Calculated properties

Within hybrid DFT (HSE06), Ga2CoLa3O9 (P-3m1) is found to have a computed band gap of 4.11 eV. Within r2SCAN+U, Rb2Cu3PdF12 (R-3m) is found to have a computed band gap of 2.38 eV. Within HSE12s, Ir2CaO6 (P-31m) is found to have a computed band gap of 0.00 eV. BaCuZnF7 (P21/c) was studied in hybrid DFT (HSE06), where its computed band gap equals 3.23 eV. Within DFT (r2SCAN), Sn2Ba5O9 (C2/m) is found to have a computed band gap of 2.76 eV. Within hybrid DFT (HSE06), GaYCl (P-3m1) is found to have a computed band gap of 0.00 eV. Within hybrid DFT (HSE06), ZnBiBa2O5 (Cmc2_1) is found to have a computed band gap of 0.00 eV. GaSbSe3 (Cmc21) was studied in r2SCAN+rVV10, where its computed band gap equals 1.38 eV. Within hybrid DFT (HSE06), a (100) film of MgCdZn4O6 (about 13 Å thick ({001} on the underlying tetragonal axes)) is found to have a computed band gap of 2.32 eV. Within hybrid DFT (HSE06), Ga2TeSe2 (Cc) is found to have a computed band gap of 1.91 eV. Within DFT (r2SCAN), PuCrCdO6 (P-31c) is found to have a computed band gap of 0.37 eV. Within hybrid DFT (HSE06), a random alloy of Cu2.25Ag0.75PS4 (Pmn2_1) is found to have a computed band gap of 2.28 eV. CaBa2SeO6 (Fm-3m) was studied in GW (G0W0 from r2SCAN), where its computed band gap equals 4.93 eV. Within r2SCAN50, Ti2Al2O7 (C2/m) is found to have a computed band gap of 8.16 eV. Within hybrid DFT (HSE06), LaLuNb2O8 (Cm) (+2% biaxial strain in the (001) plane, other dimensions held) is found to have a computed band gap of 4.22 eV. Within hybrid DFT (HSE06), LiAg2PCl6 (R3) is found to have a computed band gap of 4.42 eV.